First-principles data

Sc₂MgPt₄Ga [P4/mmm]
functional: r2SCAN
permittivity at 633 nm (ε1): -7.7
permittivity at 633 nm (ε2): 13

ordered SrPt₂Sb₁.₅As₀.₅ [P4̄m2]
functional: r2SCAN
permittivity at 633 nm (ε1): -3.6
permittivity at 633 nm (ε2): 12

SrCa₂Mg₉ [R3̄m]
functional: r2SCAN
permittivity at 633 nm (ε1): -13
permittivity at 633 nm (ε2): 10

SrCuSi₂ [Pnma]
functional: r2SCAN
permittivity at 633 nm (ε1): 6.7
permittivity at 633 nm (ε2): 14

Rh₈PdPt₂ [C2/m]
functional: r2SCAN
permittivity at 633 nm (ε1): -35
permittivity at 633 nm (ε2): 28

Sr₂ZnBiSb [P2₁/m]
functional: r2SCAN+rVV10
permittivity at 633 nm (ε1): 16
permittivity at 633 nm (ε2): 7.1

Zr2AgC [R-3m]
functional: r2SCAN
permittivity at 633 nm (ε1): -2.3
permittivity at 633 nm (ε2): 9.1

Ca₃Cu₄Zn₄ [Immm]
functional: r2SCAN
permittivity at 633 nm (ε1): -16
permittivity at 633 nm (ε2): 8.0

Mg₃CuGa₁₂ [P4/mmm]
functional: r2SCAN
permittivity at 633 nm (ε1): -45
permittivity at 633 nm (ε2): 19

MgPd2Al2 [P4/mbm]
functional: r2SCAN
permittivity at 633 nm (ε1): -5.9
permittivity at 633 nm (ε2): 17

Y₂Cu₆Ga [P3̄m1]
functional: r2SCAN
permittivity at 633 nm (ε1): -14
permittivity at 633 nm (ε2): 14

TiFe6Ge [P4/mmm]
functional: r2SCAN
permittivity at 633 nm (ε1): -0.08
permittivity at 633 nm (ε2): 19

Pt₂NiSn [P4/mmm]
functional: r2SCAN
permittivity at 633 nm (ε1): -4.5
permittivity at 633 nm (ε2): 44

BaCaPdAg [R3m]
functional: r2SCAN
permittivity at 633 nm (ε1): -5.0
permittivity at 633 nm (ε2): 9.5

PtIrSe₄ [P2/m]
functional: r2SCAN+rVV10
permittivity at 633 nm (ε1): 7.0
permittivity at 633 nm (ε2): 15

γ-SrRh₂As₂
functional: r2SCAN
permittivity at 633 nm (ε1): 2.5
permittivity at 633 nm (ε2): 12

Th₅Ge₄As [I4/m]
functional: r2SCAN
permittivity at 633 nm (ε1): 7.2
permittivity at 633 nm (ε2): 12

Ba₂Cu₃AuSb₄ [P4̄m2]
functional: r2SCAN
permittivity at 633 nm (ε1): 9.1
permittivity at 633 nm (ε2): 10

Mg₆PdPt [R3̄m]
functional: r2SCAN
permittivity at 633 nm (ε1): -2.1
permittivity at 633 nm (ε2): 8.0

Zr₃CBi [Cmcm]
functional: r2SCAN
permittivity at 633 nm (ε1): 2.6
permittivity at 633 nm (ε2): 16

La₃Sb₂Se [P3̄m1]
functional: r2SCAN+rVV10
permittivity at 633 nm (ε1): 9.8
permittivity at 633 nm (ε2): 7.5

Ti2CuIn [P4/mmm]
functional: r2SCAN
permittivity at 633 nm (ε1): 4.1
permittivity at 633 nm (ε2): 19

CaPd6Bi [P4/mmm]
functional: r2SCAN
permittivity at 633 nm (ε1): -5.3
permittivity at 633 nm (ε2): 24

BiIn₂Te₃ [Immm]
functional: r2SCAN+rVV10
permittivity at 633 nm (ε1): -4.1
permittivity at 633 nm (ε2): 26

Ta2NbW3Mo6 [Immm]
functional: r2SCAN
permittivity at 633 nm (ε1): -2.9
permittivity at 633 nm (ε2): 22

La₃Al₂Sn₄ [C2/m]
functional: r2SCAN
permittivity at 633 nm (ε1): 0.02
permittivity at 633 nm (ε2): 20

Mg₃ZrPd₁₂ [P4/mmm]
functional: r2SCAN
permittivity at 633 nm (ε1): 2.1
permittivity at 633 nm (ε2): 26

Sr₂Ni₂In [Immm]
functional: r2SCAN
permittivity at 633 nm (ε1): -4.2
permittivity at 633 nm (ε2): 15

Mg₅Pd₄Cu [P4/mmm]
functional: r2SCAN
permittivity at 633 nm (ε1): -11
permittivity at 633 nm (ε2): 7.7

La₃Ru [Pnma]
functional: r2SCAN
permittivity at 633 nm (ε1): -3.9
permittivity at 633 nm (ε2): 22

Er2Cu2In [P4/mbm]
functional: r2SCAN
permittivity at 633 nm (ε1): -2.3
permittivity at 633 nm (ε2): 15

BaMg₉In₃ [C2/m]
functional: r2SCAN
permittivity at 633 nm (ε1): -22
permittivity at 633 nm (ε2): 21